When La4Ir3 (space group R-3m) is calculated with r2SCAN, the distance to the convex hull is 58 meV atom⁻¹, the crystal binding energy relative to isolated atoms is 6.00 eV atom⁻¹, the DOS(EF) is 0.40 per eV per atom, the band value of the electronic specific heat coefficient is 6.58 mJ/(mol K²), the ρ_calc is 10.36 g/cc and the formation energy with SOC is -0.673 eV atom⁻¹. We ran r2SCAN+rVV10 on Sn24.5Zn13.2O62.3 glass (remark: a learned potential made the glass) and found that its S_vib at T = 300 K is 2.49 k_B per atom and its ZPVE is 65.7 meV atom⁻¹. When V3W5 (space group Im-3m) (on the lattice of Nb3W5) is calculated with PBEsol+DMFT, the electronic specific heat coefficient Cel/T is 13.112 mJ/(mol K²). When HfNiPdAl (space group P6_3mc) is calculated with r2SCAN, the distance to the convex hull is 31 meV atom⁻¹, the crystal binding energy relative to isolated atoms is 5.40 eV atom⁻¹, the DOS(EF) is 0.59 per eV per atom, the band value of the electronic specific heat coefficient is 5.56 mJ/(mol K²), the ρ_calc is 9.90 g/cc and the formation energy with SOC is -0.723 eV atom⁻¹. We ran r2SCAN on Zr3O (space group R32) and found that its distance to the convex hull is 0.0 meV atom⁻¹, its crystal binding energy relative to isolated atoms is 6.50 eV atom⁻¹, its DOS(EF) is 0.37 per eV per atom, its band value of the electronic specific heat coefficient is 3.48 mJ/(mol K²) and its ρ_calc is 6.69 g/cc. When CuAg (space group P4/nmm) is calculated with r2SCAN, harmonic, at constant volume, the harmonic heat capacity at 298 K by r2SCAN is 47.8 J/(mol K). When La5Sn3 (space group P6_3/mcm) is calculated with r2SCAN, the isochoric molar heat capacity at 50 K is 124.0 J/(mol K), the isochoric molar heat capacity at 100 K is 174.4 J/(mol K), the isochoric molar heat capacity at 200 K is 192.8 J/(mol K), the isochoric molar heat capacity at 298 K is 196.8 J/(mol K), the isochoric molar heat capacity at 600 K is 198.4 J/(mol K) and the isochoric molar heat capacity at 1000 K is 199.2 J/(mol K). Experiment gives TiO2 (P42/mnm) a heat capacity of 56.7 J/(mol K) (rutile). When TiO2 (space group P4_2/mnm) is calculated with a learned potential, harmonic, at constant volume, without any electrons' part, on a structure that the potential relaxed and DFT didn't, the harmonic phonon heat capacity at 298 K calculated with a machine-learned potential is 55.5 J/(mol K). We ran r2SCAN+rVV10 on Ba3PdAs4 (space group Immm) and found that its distance to the convex hull is 67 meV atom⁻¹, its crystal binding energy relative to isolated atoms is 3.99 eV atom⁻¹, its DOS(EF) is 0.22 per eV per atom, its band value of the electronic specific heat coefficient is 4.16 mJ/(mol K²) and its ρ_calc is 5.63 g/cc. When Si25.5Al9.4O65.1 glass is calculated with r2SCAN+rVV10 (remark: a learned potential made the glass), the S_vib at T = 300 K is 1.70 k_B per atom and the ZPVE is 101 meV atom⁻¹. We ran r2SCAN on Ba3Sr2Pd3 (space group Cm) and found that its distance to the convex hull is 91 meV atom⁻¹, its crystal binding energy relative to isolated atoms is 3.16 eV atom⁻¹, its DOS(EF) is 0.61 per eV per atom, its band value of the electronic specific heat coefficient is 11.60 mJ/(mol K²) and its ρ_calc is 4.45 g/cc. When NbSn2S6 (space group R-3) is calculated with PBEsol+DMFT, the electronic specific heat coefficient Cel/T is 6.813 mJ/(mol K²). When MnNiCu14 (space group Amm2) is calculated with r2SCAN, the distance to the convex hull is 38 meV atom⁻¹, the crystal binding energy relative to isolated atoms is 3.90 eV atom⁻¹, the DOS(EF) is 0.30 per eV per atom, the band value of the electronic specific heat coefficient is 11.2 mJ/(mol K²) and the ρ_calc is 9.00 g/cc. When AuSn4:Pd (1 Pd_Au per 4 Au sites) is calculated with r2SCAN, the reaction volume change ΔV/V0 (elements → compound) is -1.15 %, the heat of formation (ΔH_form) is -0.118 eV/atom and the energy with respect to the most stable combination of other phases is 0.022 eV/atom. When D03 Ta3W (space group Fm-3m) is calculated with r2SCAN, the isochoric molar heat capacity at 50 K is 35.6 J/(mol K), the isochoric molar heat capacity at 100 K is 73.6 J/(mol K), the isochoric molar heat capacity at 200 K is 92.0 J/(mol K), the isochoric molar heat capacity at 298 K is 96.4 J/(mol K), the isochoric molar heat capacity at 600 K is 98.8 J/(mol K) and the isochoric molar heat capacity at 1000 K is 99.6 J/(mol K). When CuZrNS (space group R-3m) is calculated with r2SCAN, the isochoric molar heat capacity at 50 K is 19.2 J/(mol K), the isochoric molar heat capacity at 100 K is 44.8 J/(mol K), the isochoric molar heat capacity at 200 K is 72.0 J/(mol K), the isochoric molar heat capacity at 298 K is 84.0 J/(mol K), the isochoric molar heat capacity at 600 K is 95.2 J/(mol K) and the isochoric molar heat capacity at 1000 K is 98.0 J/(mol K). We ran PBEsol+DMFT on ZrFeP (space group Pnma) and found that its electronic specific heat coefficient Cel/T is 7.425 mJ/(mol K²). We ran r2SCAN on Mg3Ag2Zn2P4 (space group P-3m1) and found that its distance to the convex hull is 200 meV atom⁻¹, its crystal binding energy relative to isolated atoms is 2.78 eV atom⁻¹, its DOS(EF) is 0.09 per eV per atom, its band value of the electronic specific heat coefficient is 2.3 mJ/(mol K²) and its ρ_calc is 4.55 g/cc. Experiment gives FeNi (tetrataenite, P4/mmm) a density of 8.275 g/cm³ (calculated from cell). We ran r2SCAN on FeNi (space group Pmma) and found that its distance to the convex hull is 40 meV atom⁻¹, its crystal binding energy relative to isolated atoms is 4.72 eV atom⁻¹, its DOS(EF) is 0.51 per eV per atom, its band value of the electronic specific heat coefficient is 2.42 mJ/(mol K²) and its ρ_calc is 8.45 g/cc. When Sr2YScSe4 (space group P2/m) is calculated with r2SCAN+rVV10, the distance to the convex hull is 57 meV atom⁻¹, the crystal binding energy relative to isolated atoms is 5.02 eV atom⁻¹, the DOS(EF) is 0.44 per eV per atom, the band value of the electronic specific heat coefficient is 8.32 mJ/(mol K²) and the ρ_calc is 5.09 g/cc. When SrCa(O2)2 (space group C2) is calculated with r2SCAN, the isochoric molar heat capacity at 50 K is 17.4 J/(mol K), the isochoric molar heat capacity at 100 K is 57.6 J/(mol K), the isochoric molar heat capacity at 200 K is 104.4 J/(mol K), the isochoric molar heat capacity at 298 K is 122.4 J/(mol K), the isochoric molar heat capacity at 600 K is 140.4 J/(mol K) and the isochoric molar heat capacity at 1000 K is 146.4 J/(mol K). When V2ReS6 (space group Cm) (+1.5% uniaxial strain along [010], other dimensions held) is calculated with PBEsol+DMFT, the electronic specific heat coefficient Cel/T is 10.134 mJ/(mol K²). When Sr2Ni2Sn2N (space group C2/m) is calculated with r2SCAN, the distance to the convex hull is 8 meV atom⁻¹, the crystal binding energy relative to isolated atoms is 4.02 eV atom⁻¹, the DOS(EF) is 0.46 per eV per atom, the band value of the electronic specific heat coefficient is 7.56 mJ/(mol K²), the ρ_calc is 5.97 g/cc and the formation energy with SOC is -0.565 eV atom⁻¹. We ran r2SCAN on MgCu2In (space group Fm-3m) and found that its distance to the convex hull is 32 meV atom⁻¹, its crystal binding energy relative to isolated atoms is 3.07 eV atom⁻¹, its DOS(EF) is 0.20 per eV per atom, its band value of the electronic specific heat coefficient is 1.88 mJ/(mol K²) and its ρ_calc is 7.09 g/cc. When Gd3MnGaS7 (space group P6_3) is calculated with r2SCAN, the isochoric molar heat capacity at 50 K is 77 J/(mol K), the isochoric molar heat capacity at 100 K is 169 J/(mol K), the isochoric molar heat capacity at 200 K is 251 J/(mol K), the isochoric molar heat capacity at 298 K is 275 J/(mol K), the isochoric molar heat capacity at 600 K is 293 J/(mol K) and the isochoric molar heat capacity at 1000 K is 296 J/(mol K). When Sr3Pd2Zn (space group Pnma) is calculated with r2SCAN, the distance to the convex hull is 10 meV atom⁻¹, the crystal binding energy relative to isolated atoms is 3.02 eV atom⁻¹, the DOS(EF) is 0.51 per eV per atom, the band value of the electronic specific heat coefficient is 7.26 mJ/(mol K²) and the ρ_calc is 5.18 g/cc. We ran r2SCAN on NpCoBeP2 (space group I-4m2) and found that its distance to the convex hull is 65 meV atom⁻¹, its crystal binding energy relative to isolated atoms is 4.72 eV atom⁻¹, its DOS(EF) is 0.50 per eV per atom, its band value of the electronic specific heat coefficient is 5.95 mJ/(mol K²), its ρ_calc is 8.58 g/cc and its formation energy with SOC is -0.774 eV atom⁻¹. When Ba2CuScO4 (space group P4/mmm) is calculated with r2SCAN, the vibrational contribution to the entropy at 50 K is 22.4 J/(mol K), the vibrational contribution to the entropy at 100 K is 71.2 J/(mol K), the vibrational contribution to the entropy at 200 K is 156.8 J/(mol K), the vibrational contribution to the entropy at 298 K is 220.0 J/(mol K), the vibrational contribution to the entropy at 600 K is 347.2 J/(mol K) and the vibrational contribution to the entropy at 1000 K is 445.6 J/(mol K). When Ba4InSbO8 (space group Cmmm) is calculated with r2SCAN, the isochoric molar heat capacity at 50 K is 77 J/(mol K), the isochoric molar heat capacity at 100 K is 165 J/(mol K), the isochoric molar heat capacity at 200 K is 256 J/(mol K), the isochoric molar heat capacity at 298 K is 297 J/(mol K), the isochoric molar heat capacity at 600 K is 333 J/(mol K) and the isochoric molar heat capacity at 1000 K is 343 J/(mol K). When La2AlGe6 (space group C2/m) is calculated with r2SCAN, the distance to the convex hull is 5 meV atom⁻¹, the crystal binding energy relative to isolated atoms is 4.39 eV atom⁻¹, the DOS(EF) is 0.26 per eV per atom, the band value of the electronic specific heat coefficient is 5.49 mJ/(mol K²) and the ρ_calc is 6.21 g/cc. When DyNi4Cd (space group F-43m) is calculated with r2SCAN, the vibrational contribution to the entropy at 50 K is 16.8 J/(mol K), the vibrational contribution to the entropy at 100 K is 64.2 J/(mol K), the vibrational contribution to the entropy at 200 K is 145.8 J/(mol K), the vibrational contribution to the entropy at 298 K is 200.4 J/(mol K), the vibrational contribution to the entropy at 600 K is 301.8 J/(mol K) and the vibrational contribution to the entropy at 1000 K is 378.0 J/(mol K). We ran r2SCAN on Ni4PdPt5 (space group Pmmm) and found that its distance to the convex hull is 21 meV atom⁻¹, its crystal binding energy relative to isolated atoms is 5.22 eV atom⁻¹, its DOS(EF) is 0.90 per eV per atom, its band value of the electronic specific heat coefficient is 21.3 mJ/(mol K²), its ρ_calc is 16.11 g/cc and its formation energy with SOC is -0.097 eV atom⁻¹.